DFT results

r²SCAN run on RhPt3 (space group I4/mmm), (100) surface plane, 9.7 Å thick finished: mean distance to the nearest neighbour = 2.717 Å, distance between the film's outermost nuclei = 7.746 Å, shortest distance between two atoms = 2.694 Å
GGA-PBEsol run on LiScNiGe (space group F-43m), on the lattice of LiScNiSi finished: mean distance to the nearest neighbour = 2.559 Å, mean distance from the Ge site to its 8 nearest neighbours = 2.559 Å
r²SCAN run on V3Fe (space group Pm-3n), under biaxial strain of -2.25% in the (001) plane, other dimensions fixed finished: mean distance to the nearest neighbour = 2.335 Å, shortest distance from V to its first shell of neighbours = 2.255 Å, longest distance from V to its first shell of neighbours = 2.805 Å
r²SCAN run on YIn2AlN4 (space group I4/mmm), fixed ScIn2AlN4 cell finished: mean distance to the nearest neighbour = 2.140 Å, mean distance from the Y site to its 6 nearest neighbours = 2.333 Å
r²SCAN run on AgNO3 (space group R-3c), +3% shear strain between [0001] and [11-20] finished: mean distance to the nearest neighbour = 1.489 Å, shortest distance from O to its first shell of neighbours = 1.256 Å, longest distance from O to its first shell of neighbours = 1.258 Å
r²SCAN run on W2IrPt (space group P4/mmm), (110) surface plane, 3.9 Å thick finished: mean distance to the nearest neighbour = 2.572 Å, distance between the film's outermost nuclei = 1.840 Å, shortest distance between two atoms = 2.523 Å
r²SCAN run on TaMo3 (space group P4/nmm), (001) surface, 12.7 Å film finished: mean distance to the nearest neighbour = 2.693 Å, distance between the film's outermost nuclei = 10.90 Å, shortest distance between two atoms = 2.676 Å
r²SCAN run on SrCu2GeSb2 (space group P-3m1), fixed SrCu2SnSb2 cell finished: mean distance to the nearest neighbour = 2.825 Å, mean distance from the Ge site to its 12 nearest neighbours = 3.155 Å
r²SCAN run on Cs3KAuI2Cl (space group Pm), on the lattice of Cs3RbAuI2Cl finished: mean distance to the nearest neighbour = 3.557 Å, mean distance from the K site to its 6 nearest neighbours = 3.570 Å
HSE06 run on ordered Mg0.5Cd0.5S0.5Te0.5 (space group R3m), (11-20) surface plane, 10.8 Å thick finished: mean distance to the nearest neighbour = 2.539 Å, distance between the film's outermost nuclei = 9.655 Å, shortest distance between two atoms = 2.359 Å
r²SCAN run on ordered In0.4Al0.6P0.6Sb0.4 (space group R3m), (11-20) surface plane, 8.3 Å thick finished: mean distance to the nearest neighbour = 2.498 Å, distance between the film's outermost nuclei = 7.851 Å, shortest distance between two atoms = 2.316 Å
r²SCAN run on C40 vanadium disilicide (space group P6222), under biaxial strain of +2% in the (11-20) plane, other dimensions fixed finished: mean distance to the nearest neighbour = 2.513 Å, shortest distance from Si to its first shell of neighbours = 2.503 Å, longest distance from Si to its first shell of neighbours = 2.709 Å